Simulation summary

Calculations on the a-Al2O3/GaN interface with r2SCAN with hybrid band edges (remark: a learned potential made the glass; this method failed a lab check: barrier for electrons) yield a conduction band offset (CBO, Al2O3 relative to GaN) of 2.53 eV. As measured, the interface of GaN with Al2O3 has a conduction band offset of 2 eV (Al2O3's edge is the higher, ALD film, XPS). With DFT-r2SCAN, we obtain for hydrogen in an interstitial site at the 4H-SiC(0001)/TiC(111) interface (3.05 x 10^14 cm^-2) (remark: a nearly equal site gives another shift; the cell has a built-in field; a lone dopant may differ; an idealized interface; this method failed its lab check on Si and Ge) an electron barrier height of 1.01 eV and a p-type Schottky barrier height of 1.59 eV. Calculations on Ti2Ga on Ge(001) with r2SCAN with HSE06 band edges (remark: this method failed its lab check) yield an n-type barrier height of 0.44 eV and a p-type barrier height of 0.21 eV. Calculations on ScAs on Si(111) with r2SCAN with HSE06 band edges (remark: this method failed a lab check: a barrier's change between two nitrides or other such compounds on Si or Ge) yield an n-type barrier height of 0.0771 eV and a p-type barrier height of 1.04 eV.